First-principles data

Formula & Space group & Case & Theory & Remark & Result \\
\hline
amorphous BeO on Ge & - & - & r2SCAN with hybrid band edges & a learned potential made the glass; this method failed its lab check & conduction-edge offset (BeO relative to Ge) 4.062 eV; valence-edge offset (hole barrier) 3.655 eV \\
ordered Hf0.5Zr0.5O2 & Pc & complex formed by a Ga substitutional on Hf and a Mg substitutional on Hf, modeled as an ordered alloy & DFT (r2SCAN) & the host may rearrange around Ga_Hf–Mg_Hf(-1); the host may rearrange around Mg_Hf(0) & Eb for (Ga_Hf–Mg_Hf)^{-} formed from Ga_Hf^{-} + Mg_Hf^{0} (energy cost of separating the pair) 0.68 eV \\
monoclinic Rh6SiB3 & P21/m & - & DFT (r2SCAN) & - & ρλ along the worst axis 32.4 ×10⁻¹⁶ Ω m² \\
CaRu2Si2 & Fddd & - & DFT (r2SCAN) & - & spectral position of the reflectivity minimum 580 nm; dip reflectance 40 % \\
tetragonal Ba2Pt4ZnAs3 & P-4m2 & - & DFT (r2SCAN) & - & n(As 4s) per atom summed over filled states 1.7; occupied As 4s band center relative to the Fermi level -11.60 eV; n(As 4p) per atom summed over filled states 3.8; occupied As 4p band center relative to the Fermi level -4.08 eV \\
orthorhombic SnPtS2Te2 & Imm2 & [010] axis strained uniaxially by +2% & DFT (r2SCAN) & - & DOS within ~0.4 eV of EF 0.192 states/eV per atom; E_strained − E_unstrained 1.611 meV per atom; σ (uniaxial, tension positive) 0.934 GPa \\
orthorhombic Sr2AuF6 & Cmce & 300 K & DFT (r2SCAN) & - & median free path ℓ of the phonons that carry heat 36 nm; median group velocity of heat-carrying phonons 2.1 km s⁻¹; median relaxation time τ of the heat carriers 17 ps \\
monoclinic LiVP2O7 & P21 & - & r2SCAN+rVV10 & - & B0 70 GPa \\
Er5Mg24 & I-43m & (211) surface, ending in Mg over 2 Mg & DFT (r2SCAN) & - & electron work function 3.56 eV \\
tetragonal SrInBi2 & P4/mmm & (101)-oriented surface & r2SCAN+rVV10 & - & surface energy 0.57 J m⁻² \\
Rh(111)/1L-PtSe2 junction & - & - & r2SCAN+rVV10 & - & unrelaxed interfacial cleavage energy 1.904 J m⁻²; monolayer–substrate separation 2.208 Å; work function Φ of the contact 5.218 eV; change in vacuum level upon adsorption of the 2D material -0.115 eV \\
monoclinic Ba2RuF8 & C2/m & (20-1)-oriented surface, outermost layer F, subsurface F and Ba, from the bulk band edges & hybrid DFT (HSE06) & - & valence band maximum below the vacuum level 8.21 eV \\
rhombohedral Pb3ZnSTe3 & R3m & lattice fixed to that of Pb3CdSTe3 & PBE0 & doubtful: the cells may differ in a second way, such as a distortion that only some of them made, so their differences needn't come from the stated change & computed band-gap energy 1.26 eV \\
tetragonal BaZn9Al4 & I4/mcm & - & DFT (r2SCAN) & - & unscreened free-carrier plasma energy ħω_p 4.54 eV; lowest unscreened intraband plasma energy over electric-field directions 4.33 eV; lowest plasmon energy ħω_pl 12.32 eV; Q_LSP (−ε′/ε″) at 633 nm 0.57; opaque-surface solar absorptance α_sol 24 %; luminous transmittance of a 10 nm thick film 14 % \\
orthorhombic Pd3Cu2Au3 & Immm & - & DFT (r2SCAN) & - & shortest Pd–Cu distance 2.61 Å; shortest Cu–Au distance 2.62 Å; shortest Pd–Au distance 2.82 Å \\
monoclinic BiZn8O5(BO3)2(OH)3 & C2 & - & r2SCANh & - & total magnetic moment per atom 0.00 μ_B/atom \\
tetragonal Rh2TaAl & I4/mmm & - & DFT (r2SCAN) & - & main component Vzz of the EFG tensor at Al 0.66 ×10²¹ V/m²; ηQ(Al) 0.00; size of the Al NMR quadrupolar coupling CQ 2.36 MHz; highest-frequency Al NQR line 0.707 MHz \\
tetragonal Rb2PdI2Br4 & I4/mmm & holes & r2SCAN + spin-orbit coupling & The undoped crystal's own electrons and holes change the coefficient by 10 μV/K or more up to 10¹⁸ per cm³ at 300 K, up to 10¹⁹ at 600 K and up to 10²⁰ at 900 K, and the second set's often at heavier doping and lower temperature too. Those values, of which some even have their sign reversed, hang on the gap, and on giving electrons and holes the same relaxation time. r2SCAN usually makes a gap too narrow. HSE06 gives these bands a gap of 0.85 eV & maximum power factor divided by relaxation time at room temperature 7.5 ×10¹⁰ W/(m K² s); maximum power factor divided by relaxation time at 600 K 18 ×10¹⁰ W/(m K² s); maximum power factor divided by relaxation time at 900 K 26 ×10¹⁰ W/(m K² s) \\
rhombohedral AgTaO3 & R-3c & - & r2SCAN+D3(BJ)-ATM & - & mean electronic dielectric constant ε∞ 5.938; static refractive index n(0) averaged over directions 2.437; birefringence Δn (ne − no) -0.004 \\
Pm-3m TiRu(110) on C2/c Bi2Se3O10(100) & - & - & r2SCAN+rVV10 & this method failed a lab check: work of separation & W_sep 4.24 J m⁻² \\
orthorhombic Mg2Pd5Si & Pbam & - & DFT (r2SCAN) & - & plasma frequency ωp 3.50 eV; Fermi-surface rms average of vF 5.74 ×10⁵ m/s; ρ·λ 25.2 ×10⁻¹⁶ Ω m²; minimum plasma frequency 3.45 eV; max. plasma freq. 3.53 eV; figure of merit ρλ along the optimal transport axis 24.2 ×10⁻¹⁶ Ω m² \\
hexagonal Sc5P3 & P63/mcm & - & DFT (r2SCAN) & - & orbital-resolved DOS at EF for Sc 3d (eV⁻¹ per Sc atom) 0.92; orbital-resolved DOS at EF for P 3p (eV⁻¹ per P atom) 0.062 \\
RbTaO3 & Pm-3m & on the lattice of KTaO3 & vdW-DF3-opt1 & doubtful & hole eff. mass (directional harmonic avg.) 1.397 mₑ \\
Y2Cu3InGa4 & P-4m2 & - & DFT (r2SCAN) & - & unscreened free-carrier plasma energy ħω_p 5.26 eV; lowest unscreened intraband plasma energy over electric-field directions 4.46 eV; lowest plasmon energy ħω_pl 13.75 eV; opaque-surface solar absorptance α_sol 40 %; luminous transmittance of a 10 nm thick film 27 %; hyperbolic spectral bandwidth Δ(ħω) 0.00 eV \\